First-principles data

1. tetragonal In₂TeSe₄ in I4/m, no. 87: r²SCAN volume of the unit cell (Z = 2) 417.9 Å³
2. rock-salt yttrium antimonide: optB88-vdW cell volume V 237.8 Å³, number of atoms in the cell 8
3. A15 V3Pt in Pm-3n: PBEsol volume of the unit cell 107.4 Å³, number of formula units Z 2, volume per atom 13.43 Å³
4. Mg2LuNbO6 in R3: SevenNet-0 (machine-learned potential) cell volume V (hexagonal axes, 30 atoms) 353.8 Å³